Task: estimate the r²SCAN+rVV10 result for TaVB4 [P6/mmm, no. 191].
Answer: unit cell volume (Z = 1) 50.70 Å³ and volume per atom 8.450 Å³

Task: estimate the r²SCAN+U result for Ce2I3Br2 [C2/m, no. 12].
Answer: unit cell volume (Z = 2) 527.7 Å³ and volume per atom 37.69 Å³

Task: estimate the HSE06+D3 result for LaYO2I2 [Pmma].
Answer: unit cell volume 284.4 Å³ and number of formula units Z 2

Task: estimate the SevenNet-0 (machine-learned potential) result for Sr2RuSnO6 [P4/mmm].
Answer: unit cell volume (10 atoms) 133.2 Å³ and volume per atom 13.32 Å³